{"compound": "Pt4GaBi5", "space_group": "C2/m", "method": "DFT (r2SCAN)", "ΔE_f [eV atom⁻¹]": -0.2}
{"compound": "wurtzite AlN", "space_group": "P63mc", "system": "Ga on Al's site next to interstitial N", "method": "DFT (r2SCAN)", "E_bind ((Ga_Al-N_i)[+3] formed from Ga_Al[0] + N_i[+3], isolated defects minus complex) [eV]": 0.32, "E_bind ((Ga_Al-N_i)[+2] formed from Ga_Al[0] + N_i[+2], isolated defects minus complex) [eV]": 0.14, "E_bind ((Ga_Al-N_i)[+1] formed from Ga_Al[0] + N_i[+1], isolated defects minus complex) [eV]": 0.00, "E_bind ((Ga_Al-N_i)[0] formed from Ga_Al[0] + N_i[0], isolated defects minus complex) [eV]": -0.06, "E_bind ((Ga_Al-N_i)[-1] formed from Ga_Al[0] + N_i[-1], isolated defects minus complex) [eV]": -0.05, "E_bind ((Ga_Al-N_i)[-3] formed from Ga_Al[0] + N_i[-3], isolated defects minus complex) [eV]": 0.02}
{"compound": "YZr2Pd9", "space_group": "P4/mmm", "method": "DFT (r2SCAN)", "bare intraband plasma frequency ħω_p [eV]": 3.53, "smallest principal value of unscreened ħω_p [eV]": 3.36, "lowest-energy plasmon [eV]": 0.68, "energy width of the transparent range above the plasmon [eV]": 0.04, "solar absorptivity of the opaque material [%]": 46, "T_lum (film thickness 10 nm) [%]": 8}
{"compound": "Ta5RhPt4", "space_group": "P4/mmm", "method": "DFT (r2SCAN)", "Ta–Rh nearest-neighbor distance [Å]": 2.77, "closest Pt–Pt contact distance [Å]": 2.81, "closest Ta–Ta contact distance [Å]": 2.81}